Simulation summary

Q: What does DFT (r2SCAN) give for Na2Zn2O3 (P4_32_12)?
A: The calculated band gap is 1.8 eV.

Task: estimate the hybrid DFT (HSE06) result for Cs2YbMgBi2 (P-4m2).
Answer: calculated band gap 1.2 eV